Computed values

| Formula | Space group | Method | Electrical conductivity per relaxation time σ/τ of the undoped material at 900 K [×10¹⁸ per Ω m s] |
|---|---|---|---|
| Sr4As2O | I4/mmm | HSE06 with spin–orbit coupling | 0.00011 |
| AsSeI | P21/c | r2SCAN with spin–orbit coupling | 0.00071 |